First-principles data

Crystal & Symmetry & Functional & Resistivity–mean free path product along the worst axis [×10⁻¹⁶ Ω m²] \\
\hline
SmNi4Sn2 & I4/mcm & DFT (r2SCAN) & 17.4 \\
Hf4NbRh3 & Pmmm & DFT (r2SCAN) & 26.1 \\